## Mn5OF11 (P1, #1)
r²SCAN+U results
shear modulus μ: 22.2 GPa
Young's modulus E: 53.7 GPa
Poisson's ratio: 0.21
ρ_calc: 3.65 g/cm3
hydrostatic bulk modulus: 28.3 GPa
universal anisotropic index: 1.1

## Mo4GaSiC2 (P-6m2, #187)
r²SCAN results
optical absorption per unit volume of a small spherical particle in water between 400 and 700 nm: 14 μm²/μm³
optical absorption per unit volume of a small spherical particle in water between 700 and 1350 nm: 4.6 μm²/μm³

## V6CrAl (Pm-3, #200)
r²SCAN results
saturation magnetic polarisation J_s: 0.028 T
electron spin polarisation at ε_F: -29 %

## CdZnGe2As4 (I-4)
HSE06 with spin–orbit coupling results
intrinsic electrical conductivity in the a direction divided by the relaxation time at 600 K: 0.0033 ×10¹⁸ per Ω m s
intrinsic electrical conductivity in the a direction divided by the relaxation time at 900 K: 0.058 ×10¹⁸ per Ω m s
intrinsic σ/τ along c at 600 K: 0.0035 ×10¹⁸ per Ω m s
intrinsic σ/τ along c at 900 K: 0.061 ×10¹⁸ per Ω m s

## Na3Ca3GaP4 (P6_3mc, #186)
r²SCAN results
⟨q_Bader⟩(Na): 0.81 e
⟨q_Bader⟩(Ca): 1.43 e
⟨q_Bader⟩(Ga): 0.69 e
⟨q_Bader⟩(P): -1.85 e

## C18H22N2O4 (P-1, #2)
r²SCAN+rVV10 results
effective mass of electrons: 3.20 mₑ

## orthorhombic CoAsS (010)/cubic SrTiO3 (100)
r²SCAN+rVV10 with HSE06 band edges results
E_v(CoAsS) - E_v(SrTiO3): 0.53 eV
E_c(CoAsS) - E_c(SrTiO3): -1.02 eV

## Ca2AlTaO6 (P4mm)
r²SCAN results
density of states effective mass for electrons: 1.9 mₑ
conduction band effective density of states N_c at 300 K: 6.4e+19 cm⁻³
E_CB2 − E_CB1: 0.00 eV
hole effective mass m_h*: 2.8 mₑ
hole DOS mass m_dh: 7.3 mₑ
valence-band effective DOS at 300 K: 4.9e+20 cm⁻³